Computed values

According to r²SCAN, a-ZrO2 with a crystalline Ir metal gate, interfacial oxygen 4.5 nm⁻² (remark: a learned potential made the glass) has a work function of the metal surface exposed by separating the interface of 6.285 eV and an unrelaxed Wad of 1.955 J/m². According to r²SCAN, a-ZrO2 with a Ru3Tl metal gate (remark: a learned potential made the glass) has a work function of the metal surface exposed by separating the interface of 4.16 eV and an unrelaxed Wad of 0.620 J/m². According to r²SCAN, a-HfO2 with a crystalline W3ZrN4 metal gate, interfacial oxygen 2 nm⁻² (remark: a learned potential made the glass) has a work function of the metal surface exposed by separating the interface of 5.522 eV and an unrelaxed Wad of 2.126 J/m². At the r²SCAN level, a-Al2O3 with a Nb metal gate (remark: a learned potential made the glass) shows a work function of the metal surface exposed by separating the interface of 3.790 eV and an unrelaxed Wad of 2.509 J/m². According to r²SCAN, a-Al2O3 with a Ta3Bi metal gate (remark: a learned potential made the glass) has a work function of the metal surface exposed by separating the interface of 4.21 eV and an unrelaxed Wad of 0.415 J/m². According to r²SCAN, a-ZrO2 with a crystalline Ir3Pd metal gate, interfacial oxygen 4.5 nm⁻² (remark: a learned potential made the glass) has a work function of the metal surface exposed by separating the interface of 6.280 eV and an unrelaxed Wad of 2.016 J/m². According to r²SCAN, a-HfO2 with an Al3Zn metal gate (remark: a learned potential made the glass) has a work function of the metal surface exposed by separating the interface of 4.17 eV and an unrelaxed Wad of 1.99 J/m². At the r²SCAN level, a-HfO2 with a crystalline Mo3Rh metal gate (remark: a learned potential made the glass) shows a work function of the metal surface exposed by separating the interface of 3.956 eV and an unrelaxed Wad of 2.698 J/m². According to r²SCAN, a-Al2O3 with a crystalline Sc metal gate (remark: a learned potential made the glass) has a work function of the metal surface exposed by separating the interface of 3.499 eV and an unrelaxed Wad of 4.524 J/m². According to r²SCAN, a-Al2O3 with an Os metal gate (remark: a learned potential made the glass) has a work function of the metal surface exposed by separating the interface of 4.915 eV and an unrelaxed Wad of 1.654 J/m². According to r²SCAN, a-HfO2 with a Tl3Ti metal gate (remark: a learned potential made the glass) has a work function of the metal surface exposed by separating the interface of 3.45 eV and an unrelaxed Wad of 1.13 J/m². At the r²SCAN level, a-ZrO2 with a CoPt metal gate (remark: a learned potential made the glass) shows a work function of the metal surface exposed by separating the interface of 4.819 eV and an unrelaxed Wad of 1.580 J/m².